r2SCAN+rVV10 run on Bi2InS4Cl (C2/m) finished: phonon entropy at 50 K = 48.8 J/(mol K), phonon entropy at 100 K = 115.2 J/(mol K), phonon entropy at 200 K = 220.8 J/(mol K), phonon entropy at 298 K = 292.8 J/(mol K), phonon entropy at 600 K = 427.2 J/(mol K), phonon entropy at 1000 K = 528.0 J/(mol K)
r2SCAN+U run on CaW2O6 (C2/m) finished: phonon entropy at 50 K = 16.2 J/(mol K), phonon entropy at 100 K = 49.5 J/(mol K), phonon entropy at 200 K = 119.7 J/(mol K), phonon entropy at 298 K = 180.0 J/(mol K), phonon entropy at 600 K = 313.2 J/(mol K), phonon entropy at 1000 K = 422.1 J/(mol K)